crystal & symmetry & case & theory & result \\
\hline
CdBeS2 & Pna21 & - & r²SCAN+U, scaled to measurement & Mn²⁺ luminescence energy from r2SCAN+U 2.24 eV \\
Ag$_8$S$_6$Ti & #31 & - & r2SCAN & formation energy from the elements -0.40 eV atom⁻¹ \\
O$_8$Sn$_3$Sr$_2$ & #186 & at a temperature of 300 K & r2SCAN & frequency at 50% cumulative lattice thermal conductivity for 100 nm grains 60 cm-1; frequency at 90% cumulative lattice thermal conductivity for 100 nm grains 208 cm-1 \\
In2Ti6N7 & P63/mmc & - & r2SCAN & ρ 5.93 g/cc; cohesive energy of the solid 5.97 eV atom⁻¹; density of states at the Fermi level 0.33 per eV per atom \\